Simulation summary

Within MACE-MPA-0 (machine-learned potential), Pt₄P₃N₅ (space group R3) is found to have a G_VRH of 39.97 GPa, an aggregate Young's modulus Y (VRH) of 107.6 GPa, a maximum zone-centre phonon frequency ω_max of the modelled cell of 1356 cm-1, an excess enthalpy over a mechanical mixture of Pa3̄ PtN₂ and Pa3̄ PtP₂ of 102.2 meV atom⁻¹, a polycrystalline Poisson's ratio ν (Hill average) of 0.346 and an aggregate compressional wave velocity VP of 4.041 km/s. calcium erbium sulfide (space group Pnma) was studied in hybrid DFT (HSE06) (remark: 4f levels left out), where its calculated minimum vertical gap between the valence and conduction bands equals 2.43 eV. Within DFT (PBEsol), In₃PAs₂ (space group Imm2) is found to have a lowest optical-branch frequency at the BZ center (negative for an imaginary mode) of 51.42 cm-1, a κl,avg (300 K) of 29.16 W m-1 K-1 and a mean κ_lat of the monoisotopic crystal at room temperature of 29.22 W m-1 K-1. Within r2SCAN+U, Na₃Ag₃CoCl₈ (space group R3̄m) is found to have a formation enthalpy of -1.3 eV/atom. Ca₂ScRh₄Sb₃ (space group P4̄m2) was studied in DFT (r2SCAN), where its average Bader volume per Ca atom equals 14.3 Å³, its average Bader volume per Sc atom equals 11.6 Å³, its average Bader volume per Rh atom equals 23.6 Å³ and its average Bader volume per Sb atom equals 24.7 Å³. BaZn₂(BO₃)₂ (space group P2₁2₁2₁) was studied in r2SCAN shifted to the HSE06 gap, where its refractive index n along [100] at λ = 589 nm equals 1.74, its nb(589 nm) equals 1.71 and its c-axis refractive index at 589 nm equals 1.74. Within r2SCAN+rVV10, Al2AmSe4 (space group Cccm) is found to have an electron effective mass mn* (density of states) of 0.44 m₀, a Nc at room temperature of 7.4e+18 cm⁻³, a gap to the next-higher conduction band in the same spin channel of 0.10 eV, an energy of the opposite-spin conduction band minimum above the CBM of 0.44 eV, an effective hole mass of 15 m₀ and a DOS effective mass m*_DOS (holes) of 8.7 m₀. Sr3CaMg2 (space group P4/mmm) was studied in DFT (r2SCAN), where its electric field gradient (EFG) Vzz at calcium nuclei equals 0.06 ×10²¹ V/m², its quadrupole asymmetry parameter for calcium equals 0.00, its absolute value of the nuclear quadrupole coupling constant of calcium equals 0.055 MHz, its highest nuclear quadrupole resonance frequency of calcium equals 0.012 MHz, its electric field gradient (EFG) Vzz at magnesium nuclei equals 0.04 ×10²¹ V/m² and its quadrupole asymmetry parameter for magnesium equals 0.00. ordered Sr₀.₅Ca₁.₅Ge (space group Pmc2₁) was studied in HSE06 + spin-orbit coupling, where its S_undoped(600 K) with DOS scattering equals -586 μV K⁻¹ and its S_undoped(900 K) with DOS scattering equals -400 μV K⁻¹. Ca2MgPt4Ga3 (space group P-4m2) was studied in DFT (r2SCAN), where its average Bader charge of Ca equals 1.45 e, its average Bader charge of Mg equals 1.57 e, its average Bader charge of Pt equals -1.40 e and its average Bader charge of Ga equals 0.37 e. Within r2SCAN+rVV10, the (001) surface plane of Zn₃SnGe₂Sb₂Te₂ (space group I4̄m2) is found to have a surface IP of 4.6 eV. AuInSn (space group F4̄3m) was studied in DFT (r2SCAN), where its N_5d(EF) of Au in states/(eV·Au atom) equals 0.087, its N_5s(EF) of In in states/(eV·In atom) equals 0.13, its N_5p(EF) of In in states/(eV·In atom) equals 0.23, its N_5s(EF) of Sn in states/(eV·Sn atom) equals 0.075 and its N_5p(EF) of Sn in states/(eV·Sn atom) equals 0.33.